compound; space group; system; method; remark; result
wolframite-type ScTaO4; P2/c; Ti on Ta's site, in the growth that favours it most; r²SCAN with HSE06 band edges; further charges may be stable; "formation energy (charge +1, Fermi level at VBM) 0.79 eV; formation energy (charge 0, Fermi level at VBM) 1.71 eV; formation energy (charge -1, Fermi level at VBM) 2.83 eV; formation energy (charge -2, Fermi level at VBM) 8.00 eV"
tetragonal double perovskite barium yttrium tantalate; -; zirconium substituting for yttrium (Zr_Y), growth conditions giving the lowest defect formation energy; r²SCAN with HSE06 band edges; further charges may be stable; "formation energy (charge +1, Fermi level at VBM) -4.30 eV; formation energy (charge 0, Fermi level at VBM) 0.76 eV"
rubidium hypophosphite (RbH2PO2); Pnma; interstitial hydrogen (H_i), atomic chemical potentials pinned by the products of host decomposition; r²SCAN with HSE06 band edges; -; "formation energy (charge +1, Fermi level at VBM) -2.56 eV; formation energy (charge 0, Fermi level at VBM) 2.35 eV; formation energy (charge -1, Fermi level at VBM) 6.07 eV"
ordered In0.75Al0.25P; P-43m; hydrogen interstitial (H_i), growth conditions giving the lowest defect formation energy; r²SCAN with HSE06 band edges; -; "formation energy (charge +1, Fermi level at VBM) 0.79 eV; formation energy (charge -1, Fermi level at VBM) 3.36 eV"
orthorhombic BaCu2Se2; -; missing barium atom (v_Ba), growth conditions giving the lowest defect formation energy; r²SCAN with HSE06 band edges; -; "formation energy (charge 0, Fermi level at VBM) 1.19 eV; formation energy (charge -1, Fermi level at VBM) 1.21 eV; formation energy (charge -2, Fermi level at VBM) 1.31 eV"
In(SeO3)(OH); P-1; interstitial hydrogen (H_i), growth conditions giving the lowest defect formation energy; r²SCAN with HSE06 band edges; -; "formation energy (charge +1, Fermi level at VBM) -1.77 eV; formation energy (charge 0, Fermi level at VBM) 1.33 eV; formation energy (charge -1, Fermi level at VBM) 4.53 eV"
CsTaB2O6; Pmn2_1; nitrogen substituting for oxygen (N_O), 2a site, fractional coordinates 0, 0.48, 0.74, growth limit where the defect forms most readily; r²SCAN with HSE06 band edges; -; "formation energy (charge +1, Fermi level at VBM) 1.69 eV; formation energy (charge 0, Fermi level at VBM) 2.44 eV; formation energy (charge -1, Fermi level at VBM) 4.93 eV"
BaGa4O7; Pmn2_1; nickel substituting for gallium (Ni_Ga), 4b site (0.25, 0.19, 0.48), under growth conditions most favorable to the defect; r²SCAN with HSE06 band edges; -; "formation energy (charge +2, Fermi level at VBM) 0.44 eV; formation energy (charge +1, Fermi level at VBM) 0.28 eV; formation energy (charge 0, Fermi level at VBM) 1.23 eV; formation energy (charge -1, Fermi level at VBM) 3.96 eV; formation energy (charge -2, Fermi level at VBM) 8.82 eV"